Simulation summary

formula & symmetry & system & functional & remark & result \\
\hline
monoclinic Ga2Cu2TeS3 & No. 5 & hydrogen interstitial defect (H_i) & r2SCAN with HSE06 band edges & further charges may be stable & zero-phonon line for hole capture in charge state -1 0.96 eV; reorganization energy for hole capture by the q = -1 defect 0.14 eV; average phonon energy for hole capture in charge state -1 86 meV; classical nonradiative hole-trapping barrier (defect charge -1 before capture) 1.22 eV; PL peak position for radiative hole capture by the -1 charge state 0.82 eV; full width at half maximum of the emission band at room temperature for hole capture at charge -1 0.27 eV \\
orthorhombic Pd3SrO6 & No. 65 & - & HSE06 & - & computed VBM–CBM gap 1.03 eV \\